Zn2NiCo(110) (#225) (thickness t = 4.0 Å) was studied in vdW-DF2 (remark: doubtful: it includes the strain energy of another functional's geometry), where its surface energy γ equals 1.34 J/m².

Within DFT-r2SCAN, M'-yttrium tantalate(11-1) (top layer O, then 2 O) is found to have a surface energy γ of 0.97 J/m².

Within r2SCAN+rVV10, Nb3K2Br9 (#12) is found to have a mean Bader atomic volume of potassium of 22.3 Å3, a mean Bader atomic volume of niobium of 14.8 Å3 and a mean Bader atomic volume of bromine of 34.9 Å3.

MoW2Nb3 (#65) was studied in DFT-r2SCAN, where its Fermi-level DOS projected onto Nb 4d orbitals (per eV per Nb atom) equals 0.38, its Fermi-level DOS projected onto W 5d orbitals (per eV per W atom) equals 0.50 and its Fermi-level DOS projected onto Mo 4d orbitals (per eV per Mo atom) equals 0.48.